hybrid DFT (HSE06) run on NiBi2 (space group No. 12) finished: unit cell volume = 282.1 Å³, number of atoms in the cell = 12